CuInO2 (11-20) (R-3m) with a Sc2C (0001) (P-3m1) overlayer, lattice match 2; r2SCAN+rVV10; minimum interfacial distance: 2.02 angstrom; dipole potential step across the interface: 0.546 eV
hexagonal strontium yttrium platinum arsenide (SrYPt2As2) (No. 194); PBEsol+SOC; plasma frequency: 3.7 eV; rms Fermi velocity: 0.57 ×10⁶ m/s; N_↑(E_F) + N_↓(E_F): 0.35 per eV per atom; electron-phonon interaction constant λ_el-ph: 0.47; λ_tr: 0.45; phonon energy at 50% of the integrated transport EPC strength λ_tr: 9.2 meV
rhombohedral O12 Po1 Tl6 (No. 148); r²SCAN; n(O 2p) per atom summed over filled states: 4.9; normalized first moment of the occupied O 2p projected density of states about E_F: -2.00 eV
monoclinic Ga2 S1 Se2 (No. 9); r²SCAN (remark: signs depend on the cell's orientation); r31: -0.78 pm/V; r53: 0.49 pm/V; r21: 0.36 pm/V; r62: 0.17 pm/V
triclinic chromium selenide (Cr3Se4) (No. 2), +3% (001) biaxial strain; GGA-PBEsol; maximum first-shell bond length around chromium: 2.634 angstrom; strain perpendicular to the (001) plane: -2.552 %
triclinic scandium titanium oxide (Sc3TiO6) (No. 2), O 1s level, reference: IrO2, in space group 136; r²SCAN; core-level shift in the initial-state approximation: -0.14 eV
orthorhombic ordered Ti0.75Hf0.25C (No. 65), -2% (001) biaxial strain; rSCAN; D(E) averaged from about 0.2 eV below to about 0.2 eV above E_F: 0.130 states/eV per atom
hexagonal Ba2 Cl2 P1 Tl1 (No. 187); SevenNet-l3i5 (machine-learned potential); enthalpy of formation: -1.44 eV atom⁻¹
CH3Cl (Cmc21); r2SCAN+rVV10; hull distance: 65 meV atom⁻¹; cohesive energy: 3.52 eV atom⁻¹; theoretical density: 1.50 g cm⁻³
rhombohedral Fe2Co3 intermetallic (No. 166); r²SCAN; volume: 11.3 Å³ per atom
tetragonal B1 Cu2 In1 Te4 (No. 82); GGA-PBEsol; harmonic average of the effective mass of holes over crystal directions: 0.154 m_0
tetragonal Ca2NiPt3Ga4 intermetallic (No. 115); r²SCAN; magnitude of the Ni spin magnetic moment with spin-orbit coupling: 0.30 Bohr magnetons; total spin magnetic moment with spin-orbit coupling: 0.30 μB per formula unit
CaAgFeF6 (P42nm); r2SCAN+U; hull distance: 40 meV atom⁻¹; theoretical density: 3.99 g cm⁻³
hexagonal H3 N1 O6 Sr2 (No. 189); r²SCAN; calculated smallest valence-to-conduction band separation at the same k-point: 3.84 eV
orthorhombic hafnium copper germanide (Hf2CuGe4) (No. 63); r²SCAN; unscreened free-electron (Drude) plasma energy: 3.71 eV; lowest of the three principal unscreened plasma energies: 2.34 eV; ħω of the lowest plasmon: 18.52 eV; opaque-surface solar absorptance α_sol: 41 %; daylight transmittance of a 10 nm film: 19 %; hyperbolic window width: 0.00 eV
tetragonal Al1 Ba1 F1 O4 Sr2 (No. 140), hydrogen at an interstitial site, growth conditions giving the lowest defect formation energy; r2SCAN with HSE06 band edges; defect formation energy E^f for a mid-gap Fermi level: 1.21 eV